Simulation summary

Task: estimate the DFT-HSE06 result for the (100) surface of RbNdTa2O7 [P4/mmm] (ending in Ta2O5 over RbNdO2, from the bulk band edges) (remark: 4f levels left out).
Answer: surface IP 6.8 eV

Task: estimate the DFT-HSE06 result for the (100) GdVO4 surface [I41/amd] (d_slab = 7.2 Å).
Answer: surface IP 8.3 eV

Q: What does DFT-HSE06 give for the (21-34) Gd6MoO12 surface [R-3] (outermost layer GdO2, subsurface Gd4MoO8, from the bulk band edges)?
A: The surface IP is 6.1 eV.

Q: What does DFT-HSE06 give for the (10-14) MgMn(CO3)2 surface [R-3] (outermost layer O, subsurface O and MgMnC2O2, from the bulk band edges)?
A: The surface IP is 7.2 eV.